formula; space group; theory; remark; result
NaMoNF3; Cc; r2SCAN; -; unit-cell volume (24 atoms) 334.3 Å³
rock salt tin selenide; Fm3̄m; r2SCAN; -; unit-cell volume (Z = 4) 215.8 Å³
vanadium(III) bromide; R3̄; r2SCAN+rVV10; -; "unit-cell volume (hexagonal axes) 655.2 Å³; number of atoms in the cell 24; volume per atom 27.30 Å³"
RhV; Cmmm; WC; -; "unit-cell volume 106.7 Å³; number of formula units Z 4"
Li4Ru3NiO8; R-3m; LDA; doubtful; "unit-cell volume (hexagonal axes) 410.9 Å³; number of atoms in the cell 48"
Cr₂BaTe₄; P2/c; r2SCAN; -; unit-cell volume (14 atoms) 460.3 Å³
Zn₆CuZr₂; P3̄m1; r2SCAN; -; unit-cell volume (9 atoms) 140.8 Å³
Ta₂NiTe₂O₁₀; P1̄; r2SCAN+U; -; unit-cell volume (15 atoms) 188.7 Å³
MgHgZn2S4; P-4m2; r2SCAN; -; "unit-cell volume 174.6 Å³; number of formula units Z 1"
shandite-type Ni3Sn2S2; R-3m; PET-MAD-S 1.6 (machine-learned potential); -; "unit-cell volume (hexagonal axes) 344.4 Å³; number of atoms in the cell 21"
Gd2S3-type scandium oxide; -; MACE-MPA-0 (machine-learned potential); -; unit-cell volume (Z = 4) 213.4 Å³
In₄Pt₂LaSr; Amm2; r2SCAN; -; "unit-cell volume 386.2 Å³; number of atoms in the cell 16"
AlIn₂Sc₂N₅; C2/m; PET-OMat-S (machine-learned potential); -; unit-cell volume (20 atoms) 231.2 Å³
La₃Sb₂S; P3̄m1; r2SCAN+rVV10; -; unit-cell volume (Z = 1) 189.3 Å³
Hf6NbVN8; P2/m; PBEsol; -; "unit-cell volume (16 atoms) 174.3 Å³; volume per atom 10.89 Å³"
fcc cobalt; -; PBE; doubtful; unit-cell volume (4 atoms) 41.03 Å³
AuLa; Pnma; revPBE; -; unit-cell volume (Z = 4) 228.6 Å³
RbBa2Nb3O10; Amm2; r2SCAN; -; "unit-cell volume 465.3 Å³; number of formula units Z 2"
SnSiO4; R-3m; MACE-MPA-0 (machine-learned potential); -; "unit-cell volume (hexagonal axes) 802.1 Å³; number of formula units Z 6; volume per atom 22.28 Å³"
CrCoLi₂S₄; C2/m; r2SCAN; -; "unit-cell volume 240.0 Å³; number of atoms in the cell 16; volume per atom 15.00 Å³"
InZn; P6₃/mmc; r2SCAN; -; "unit-cell volume 84.32 Å³; number of formula units Z 2"
Ti2BN; P-3m1; r2SCAN; -; unit-cell volume (8 atoms) 82.16 Å³
Na3VCl6; P21/c; PBE; -; "unit-cell volume 470.0 Å³; number of formula units Z 2"
PtAuSbTe3; P3m1; r2SCAN+D4; -; unit-cell volume (Z = 1) 150.2 Å³